Calculated properties

AgH$_{5}$O$_{9}$S$_{2}$ [P2$_{1}$/c] was studied in r2SCAN+rVV10, where its occupation n_2p per O atom equals 4.9 and its DOS-weighted average of E − E$_{VBM}$ over occupied O 2p states equals -4.54 eV.
Within r2SCAN, O$_{6}$RhSr$_{2}$Zr [Fm$\bar{3}$m] is found to have an occupation n_4d per Rh atom of 6.9, a centroid of the occupied Rh 4d PDOS (E$_{F}$ = 0) of -3.56 eV, an occupation n_4d per Zr atom of 2.0, a centroid of the occupied Zr 4d PDOS (E$_{F}$ = 0) of -4.27 eV, an occupation n_2p per O atom of 5.0 and a centroid of the occupied O 2p PDOS (E$_{F}$ = 0) of -3.37 eV.
Within r2SCAN, B$_{2}$O$_{6}$SbTl [Cc] is found to have an occupation n_6s per Tl atom of 1.9, a DOS-weighted average of E − E$_{VBM}$ over occupied Tl 6s states of -1.83 eV, an occupation n_6p per Tl atom of 0.5, a DOS-weighted average of E − E$_{VBM}$ over occupied Tl 6p states of -2.77 eV, an occupation n_5s per Sb atom of 0.7 and a DOS-weighted average of E − E$_{VBM}$ over occupied Sb 5s states of -9.00 eV.
Within r2SCAN, Ca$_{2}$Sc$_{3}$Sn$_{4}$ [P2$_{1}$/c] is found to have an occupation n_3d per Sc atom of 1.8, a centroid of the occupied Sc 3d PDOS (E$_{F}$ = 0) of -1.67 eV, an occupation n_5s per Sn atom of 1.5, a centroid of the occupied Sn 5s PDOS (E$_{F}$ = 0) of -7.57 eV, an occupation n_5p per Sn atom of 3.5 and a centroid of the occupied Sn 5p PDOS (E$_{F}$ = 0) of -2.22 eV.
Within r2SCAN, LaPd$_{2}$Zn$_{9}$ [I4$_{1}$/amd] is found to have an occupation n_5d per La atom of 3.0, a centroid of the occupied La 5d PDOS (E$_{F}$ = 0) of -2.17 eV, an occupation n_4f per La atom of 0.2, a centroid of the occupied La 4f PDOS (E$_{F}$ = 0) of -1.45 eV, an occupation n_4d per Pd atom of 9.6 and a centroid of the occupied Pd 4d PDOS (E$_{F}$ = 0) of -3.35 eV.
Within r2SCAN, As$_{4}$HfNi$_{2}$Pd$_{2}$TiZr [Pm] is found to have an occupation n_5d per Hf atom of 3.0, a centroid of the occupied Hf 5d PDOS (E$_{F}$ = 0) of -3.30 eV, an occupation n_4d per Zr atom of 3.1, a centroid of the occupied Zr 4d PDOS (E$_{F}$ = 0) of -3.08 eV, an occupation n_3d per Ti atom of 2.9 and a centroid of the occupied Ti 3d PDOS (E$_{F}$ = 0) of -2.26 eV.
the bismuth aluminum molybdenum oxide Bi3AlMo2O12 [C2/c, no. 15] was studied in r2SCAN, where its occupation n_4d per Mo atom equals 3.4, its DOS-weighted average of E − E$_{VBM}$ over occupied Mo 4d states equals -4.41 eV, its occupation n_2p per O atom equals 4.9 and its DOS-weighted average of E − E$_{VBM}$ over occupied O 2p states equals -2.68 eV.
Within r2SCAN, CoCuY$_{2}$ [P2$_{1}$/m] is found to have an occupation n_4d per Y atom of 2.1, a centroid of the occupied Y 4d PDOS (E$_{F}$ = 0) of -1.81 eV, an occupation n_3d per Co atom of 7.9, a centroid of the occupied Co 3d PDOS (E$_{F}$ = 0) of -1.89 eV, an occupation n_3d per Cu atom of 9.7 and a centroid of the occupied Cu 3d PDOS (E$_{F}$ = 0) of -3.46 eV.
BeO$_{4}$Rb$_{2}$Si [Fddd] was studied in r2SCAN, where its occupation n_4p per Rb atom equals 5.9, its DOS-weighted average of E − E$_{VBM}$ over occupied Rb 4p states equals -9.16 eV, its occupation n_3p per Si atom equals 0.9, its DOS-weighted average of E − E$_{VBM}$ over occupied Si 3p states equals -3.61 eV, its occupation n_2p per O atom equals 5.1 and its DOS-weighted average of E − E$_{VBM}$ over occupied O 2p states equals -2.05 eV.
LaMoO$_{5}$ [P2$_{1}$/c] was studied in r2SCAN, where its occupation n_2p per O atom equals 4.6 and its DOS-weighted average of E − E$_{VBM}$ over occupied O 2p states equals -3.36 eV.
Within r2SCAN, Ti3Co4Sn [P4/mmm] is found to have an occupation n_5p per Sn atom of 3.3 and a centroid of the occupied Sn 5p PDOS (E$_{F}$ = 0) of -4.20 eV.
Within r2SCAN, AuSn$_{3}$ [I4/mmm] is found to have an occupation n_5d per Au atom of 9.6, a centroid of the occupied Au 5d PDOS (E$_{F}$ = 0) of -5.12 eV, an occupation n_5s per Sn atom of 1.6, a centroid of the occupied Sn 5s PDOS (E$_{F}$ = 0) of -7.02 eV, an occupation n_5p per Sn atom of 2.5 and a centroid of the occupied Sn 5p PDOS (E$_{F}$ = 0) of -3.16 eV.